Calculated properties

We ran r2SCAN meta-GGA on L12 ScPd3 (Pm-3m) and found that its imaginary part of the interband dielectric function at 3 eV is 11 and its imaginary part of the interband dielectric function at 5 eV is 7.2.
When tetragonal HfZr₃Fe₄ (P4/mmm, tetragonal) is calculated with r2SCAN meta-GGA, the imaginary part of the interband dielectric function at 3 eV is 21 and the imaginary part of the interband dielectric function at 5 eV is 13.
We ran r2SCAN meta-GGA on monoclinic Cu₈Zn₂Al (C2/m, monoclinic) and found that its imaginary part of the interband dielectric function at 0.5 eV is 52, its imaginary part of the interband dielectric function at 0.75 eV is 40, its imaginary part of the interband dielectric function at 1 eV is 15, its imaginary part of the interband dielectric function at 1.25 eV is 6.5, its imaginary part of the interband dielectric function at 1.5 eV is 3.6 and its imaginary part of the interband dielectric function at 2 eV is 1.8.
We ran r²SCAN+rVV10 on hexagonal BaLaTe₂ (P6₃/mmc, hexagonal) and found that its imaginary part of the interband dielectric function at 3 eV is 3.3 and its imaginary part of the interband dielectric function at 5 eV is 7.6.
When orthorhombic WMo₂NiB₃ (Cmcm, orthorhombic) is calculated with r2SCAN meta-GGA, the imaginary part of the interband dielectric function at 3 eV is 17 and the imaginary part of the interband dielectric function at 5 eV is 14.
When orthorhombic In₂Se (Cmcm, orthorhombic) is calculated with r²SCAN+rVV10, the imaginary part of the interband dielectric function at 0.5 eV is 12, the imaginary part of the interband dielectric function at 0.75 eV is 18, the imaginary part of the interband dielectric function at 1 eV is 20, the imaginary part of the interband dielectric function at 1.25 eV is 26, the imaginary part of the interband dielectric function at 1.5 eV is 29 and the imaginary part of the interband dielectric function at 2 eV is 23.
We ran r²SCAN+rVV10 on CaLa3Sb4 (Pm-3m) and found that its imaginary part of the interband dielectric function at 0.5 eV is 19, its imaginary part of the interband dielectric function at 0.75 eV is 14, its imaginary part of the interband dielectric function at 1 eV is 11, its imaginary part of the interband dielectric function at 1.25 eV is 7.9, its imaginary part of the interband dielectric function at 1.5 eV is 6.9 and its imaginary part of the interband dielectric function at 2 eV is 6.7.
When tetragonal Sr₂Pd₄In₃Ga (P4̄m2, tetragonal) is calculated with r2SCAN meta-GGA, the imaginary part of the interband dielectric function at 0.5 eV is 94, the imaginary part of the interband dielectric function at 0.75 eV is 60, the imaginary part of the interband dielectric function at 1 eV is 35, the imaginary part of the interband dielectric function at 1.25 eV is 24, the imaginary part of the interband dielectric function at 1.5 eV is 18 and the imaginary part of the interband dielectric function at 2 eV is 8.5.
When orthorhombic Sr₂Pt₅Zn₅ (Pmmm, orthorhombic) is calculated with r2SCAN meta-GGA, the imaginary part of the interband dielectric function at 3 eV is 7.3 and the imaginary part of the interband dielectric function at 5 eV is 4.4.
We ran r2SCAN meta-GGA on Y12Ni5Al (Immm) and found that its imaginary part of the interband dielectric function at 3 eV is 12 and its imaginary part of the interband dielectric function at 5 eV is 5.5.
We ran r2SCAN meta-GGA on orthorhombic BaCaPt₂Ga₄ (Amm2, orthorhombic) and found that its imaginary part of the interband dielectric function at 3 eV is 9.9 and its imaginary part of the interband dielectric function at 5 eV is 5.5.
We ran r2SCAN meta-GGA on cubic Ti₆PdPt (Pm3̄, cubic) and found that its imaginary part of the interband dielectric function at 3 eV is 11 and its imaginary part of the interband dielectric function at 5 eV is 9.7.
When tetragonal MgZr₅Ru₄ (P4/mmm, tetragonal) is calculated with r2SCAN meta-GGA, the imaginary part of the interband dielectric function at 0.5 eV is 64, the imaginary part of the interband dielectric function at 0.75 eV is 49, the imaginary part of the interband dielectric function at 1 eV is 40, the imaginary part of the interband dielectric function at 1.25 eV is 31, the imaginary part of the interband dielectric function at 1.5 eV is 33 and the imaginary part of the interband dielectric function at 2 eV is 23.
When orthorhombic AgZn₂Ga₃ (Fddd, orthorhombic) is calculated with r2SCAN meta-GGA, the imaginary part of the interband dielectric function at 0.5 eV is 99, the imaginary part of the interband dielectric function at 0.75 eV is 55, the imaginary part of the interband dielectric function at 1 eV is 34, the imaginary part of the interband dielectric function at 1.25 eV is 30, the imaginary part of the interband dielectric function at 1.5 eV is 39 and the imaginary part of the interband dielectric function at 2 eV is 31.
We ran r²SCAN+U on monoclinic V₆O₁₃ (C2/m, monoclinic) and found that its imaginary part of the interband dielectric function at 0.5 eV is 1.9, its imaginary part of the interband dielectric function at 0.75 eV is 1.4, its imaginary part of the interband dielectric function at 1 eV is 5.2, its imaginary part of the interband dielectric function at 1.25 eV is 6.3, its imaginary part of the interband dielectric function at 1.5 eV is 4.2 and its imaginary part of the interband dielectric function at 2 eV is 3.2.
We ran r2SCAN meta-GGA on MgTiIrIn (P4mm) and found that its imaginary part of the interband dielectric function at 0.5 eV is 25, its imaginary part of the interband dielectric function at 0.75 eV is 37, its imaginary part of the interband dielectric function at 1 eV is 46, its imaginary part of the interband dielectric function at 1.25 eV is 40, its imaginary part of the interband dielectric function at 1.5 eV is 38 and its imaginary part of the interband dielectric function at 2 eV is 21.